{"compound": "Fe2Ni3Cu", "space_group": "Cmmm", "method": "DFT (r2SCAN)", "atomic volume [Å^3/atom]": 11.1}
{"compound": "cubic CuI(110)/SiO₂(110) (I4̄2d) stack", "method": "r2SCAN+rVV10", "interfacial work of separation [J/m^2]": 0.64, "shortest interfacial contact distance [Å]": 1.89, "interface dipole Δ [eV]": -1.78}
{"compound": "trigonal Cu₆I₅Br(101̄6) surface", "space_group": "P3m1", "method": "r2SCAN+rVV10", "specific surface energy [J/m^2]": 0.21}
{"compound": "monoclinic Ag₃In₂(PO₄)₃", "space_group": "C2/c", "system": "neutral Ag-site vacancy, site 4e at 0 0.5 0.25, Ag-rich", "method": "DFT (r2SCAN)", "unrelaxed formation energy E_f [eV]": 0.66}
{"compound": "fcc Rh(110)/tetragonal Ga₂AsP(100) [zincblende (110)] stack", "method": "r2SCAN+rVV10", "remark": "this method failed a lab check: work of separation", "interfacial work of separation [J/m^2]": 3.53}
{"compound": "monoclinic CaMg₂Mn₂(CN₂)₅", "space_group": "C2/m", "method": "r2SCAN+rVV10", "crystal density [g/cm^3]": 2.87, "decomposition energy ΔEd (compound minus competing phases) [meV per atom]": 16, "atomisation energy per atom [eV per atom]": 5.61}
{"compound": "CoPd2Au", "space_group": "P4/mmm", "method": "r2SCAN + SOC", "magnetic polarization J (spin only) [T]": 0.52}
{"compound": "wurtzite AlN", "system": "defect pair of Hf at the Al position and a N-site vacancy", "method": "hybrid DFT (HSE06)", "complex binding energy for Hf_{Al} (q = +1) + V_{N} (q = +2) -> (Hf_{Al}–V_{N}) (q = +3) (positive if bound) [eV]": -0.83, "complex binding energy for Hf_{Al} (q = +1) + V_{N} (q = +1) -> (Hf_{Al}–V_{N}) (q = +2) (positive if bound) [eV]": -0.36, "complex binding energy for Hf_{Al} (q = +1) + V_{N} (q = 0) -> (Hf_{Al}–V_{N}) (q = +1) (positive if bound) [eV]": 1.06, "complex binding energy for Hf_{Al} (q = +1) + V_{N} (q = -1) -> (Hf_{Al}–V_{N}) (q = 0) (positive if bound) [eV]": 2.50, "complex binding energy for Hf_{Al} (q = 0) + V_{N} (q = -1) -> (Hf_{Al}–V_{N}) (q = -1) (positive if bound) [eV]": 3.15, "complex binding energy for Hf_{Al} (q = 0) + V_{N} (q = -2) -> (Hf_{Al}–V_{N}) (q = -2) (positive if bound) [eV]": 3.67}
{"compound": "tetragonal Sr₅Zn₄Ga", "space_group": "P4/mmm", "method": "DFT (r2SCAN)", "interband contribution to ε2 at 0.5 eV": 66, "interband contribution to ε2 at 0.75 eV": 44, "interband contribution to ε2 at 1 eV": 20, "interband contribution to ε2 at 1.25 eV": 12, "interband contribution to ε2 at 1.5 eV": 11, "interband contribution to ε2 at 2 eV": 12}
{"compound": "P-6m2 WC(10-10) on Pnma GeSe(100), fit 2", "method": "r2SCAN+rVV10", "shortest interfacial contact distance [Å]": 1.94, "interface dipole Δ [eV]": 0.769}
{"compound": "orthorhombic MgNiAl₄", "space_group": "Pmma", "method": "DFT (r2SCAN)", "plasma frequency [eV]": 5.05, "root-mean-square Fermi velocity [×10⁵ m/s]": 7.61, "ρλ [×10⁻¹⁶ Ω m²]": 16.0, "ħω_p,min [eV]": 4.38, "largest intraband plasma frequency [eV]": 5.60, "ρλ product along the best axis [×10⁻¹⁶ Ω m²]": 13.6}
{"compound": "triclinic Hg₂SnF₆", "space_group": "P1̄", "method": "r2SCAN+rVV10", "average atomic basin volume of mercury from Bader analysis [Å³]": 23.6, "average atomic basin volume of tin from Bader analysis [Å³]": 9.3, "average atomic basin volume of fluorine from Bader analysis [Å³]": 14.5}
{"compound": "monoclinic NbP₄O₁₂", "space_group": "C2/c", "method": "DFT (r2SCAN)", "stiffness coefficient c46 [GPa]": 6.5}
{"compound": "monoclinic BaSiP₂O₈", "space_group": "C2/m", "method": "DFT (PBEsol)", "remark": "without LO-TO splitting", "highest phonon wavenumber at q = 0 (without LO–TO splitting) [1/cm]": 1187}
{"compound": "CaMg2Ga2", "space_group": "I4/mmm", "method": "DFT (r2SCAN)", "average net Bader charge per Ca atom [e]": 1.39, "average net Bader charge per Mg atom [e]": 1.38, "average net Bader charge per Ga atom [e]": -2.08}
{"compound": "PtTeICl", "space_group": "P21/m", "method": "r2SCAN + SOC", "spin splitting ΔEVB [meV]": 0.00, "valence-band spin-splitting strength αv [eV Å]": 0.00, "spin-splitting energy ΔE (CB) [meV]": 0.00, "k-linear conduction-band spin-splitting coefficient [eV Å]": 0.00}
{"compound": "Cr2GeB", "space_group": "P63/mmc", "system": "double counting: fixed, bands: pbesol, kelvin: 600", "method": "PBEsol+DMFT at 600 K with a fixed double counting", "DMFT magnetic-ion character of the band-edge states (lesser of the two edge values, 0 if there is no gap or a broad band defines it) [%]": 0.00}
{"compound": "cubic CuBr(100) on top of tetragonal AlGaAs₂(001) [zincblende (100)], coincidence cell 4", "method": "r2SCAN+rVV10", "remark": "not checked against measurements", "valence band offset ΔEv (positive if lower in AlGaAs₂) [eV]": 0.73, "conduction band offset ΔEc (positive if lower in AlGaAs₂) [eV]": 0.22}
{"compound": "Y2Ni2Cu", "space_group": "C2/c", "method": "DFT (r2SCAN)", "interband contribution to ε2 at 0.5 eV": 75, "interband contribution to ε2 at 0.75 eV": 50, "interband contribution to ε2 at 1 eV": 37, "interband contribution to ε2 at 1.25 eV": 30, "interband contribution to ε2 at 1.5 eV": 27, "interband contribution to ε2 at 2 eV": 19}
{"compound": "rhombohedral ordered BaHf₀.₂₅Ti₀.₇₅O₃", "space_group": "R3m", "method": "DFT (r2SCAN)", "high-frequency relative permittivity": 4.97, "lowest Γ-point optical vibrational wavenumber [1/cm]": 89, "ω_max(Γ) with LO–TO splitting [1/cm]": 768, "average polar-mode frequency ⟨ω⟩ [1/cm]": 200}
{"compound": "tetragonal BePbSb₂", "space_group": "I4̄2d", "system": "+2% biaxial strain in the (100) plane", "method": "DFT (r2SCAN)", "unit-cell parameter c [Å]": 12.64, "crystal density [g/cm^3]": 6.372, "average nearest-neighbor distance ⟨dNN⟩ [Å]": 2.597, "minimum first-shell coordination distance d_min of Sb [Å]": 2.484, "maximum first-shell bond length around antimony [Å]": 2.487, "strain component in the direction normal to (100) [%]": -1.886}
{"compound": "monoclinic Mg₂HgTe₃", "space_group": "Cc", "method": "DFT (r2SCAN)", "crystal density [g/cm^3]": 5.10, "decomposition energy ΔEd (compound minus competing phases) [meV per atom]": 11, "atomisation energy per atom [eV per atom]": 2.55}
{"compound": "monoclinic CoAu₂F₈", "space_group": "P2₁/c", "method": "r2SCAN+U", "linear pressure coefficient of Eg [meV/GPa]": -29.6, "calculated bandgap volume deformation potential αV [eV]": 0.76, "calculated aV (lowest direct gap) [eV]": 0.66, "logarithmic derivative of the magnetic moment with respect to volume": -0.02, "hydrostatic bulk modulus [GPa]": 25.7}
{"compound": "monoclinic Au₂PuBr₆", "space_group": "C2/c", "method": "r2SCAN+rVV10", "5d-projected electron count per Au site in the occupied bands": 9.7, "EF-referenced center of mass of the occupied Au 5d partial DOS [eV]": -2.36, "6d-projected electron count per Pu site in the occupied bands": 2.2, "5f-projected electron count per Pu site in the occupied bands": 5.0, "EF-referenced center of mass of the occupied Pu 5f partial DOS [eV]": -1.89, "4p-projected electron count per Br site in the occupied bands": 5.2}
{"compound": "rhombohedral Mo₈BS₁₆Cl₃", "space_group": "R32", "method": "hybrid DFT (HSE06)", "calculated bandgap energy [eV]": 1.69}
{"compound": "ScNbO4", "space_group": "Pnc2", "method": "DFT (r2SCAN)", "energy offset between the first and second valence bands [eV]": 0.01}
{"compound": "orthorhombic Mg₃WN₄", "space_group": "Pmn2₁", "method": "DFT (r2SCAN)", "Pugh's ratio B/G": 2.10, "longitudinal wave velocity [km s⁻¹]": 6.48, "shear wave velocity [km s⁻¹]": 3.50, "average sound velocity [km s⁻¹]": 3.91, "Debye temperature (ΘD) [K]": 496, "minimum lattice contribution to the thermal conductivity [W/(m K)]": 1.4}
{"compound": "N-Nb₂O₅", "space_group": "C2/m", "system": "-1% biaxial strain in the (001) plane", "method": "hybrid DFT (HSE06)", "remark": "doubtful: the result may have an error that comes from the set-up or the analysis", "maximum first-shell bond length around oxygen [Å]": 1.989}
{"compound": "ilmenite CdSnO3", "space_group": "R-3", "method": "HSE06@PBE", "calculated Eg (direct) [eV]": 2.763, "observed": "band gap 3.07 eV (ilmenite)"}
{"compound": "amorphous Zr-La-Si-O (cation ratio Zr:La:Si = 54:25:21)", "method": "r2SCAN with HSE06's shift", "remark": "a learned potential made the glass", "calculated band gap energy by the Tauc method [eV]": 5.304, "RI at 633 nm": 2.025}
{"compound": "tetragonal SrAgSi₃", "space_group": "I4mm", "method": "MACE-MPA-0 (machine-learned potential)", "K0 [GPa]": 66}
{"compound": "trigonal TlInRe₂O₈", "space_group": "P3̄m1", "method": "DFT (r2SCAN)", "Re–O nearest-neighbor distance [Å]": 1.72, "In–O nearest-neighbor distance [Å]": 2.75, "Tl–O nearest-neighbor distance [Å]": 2.89}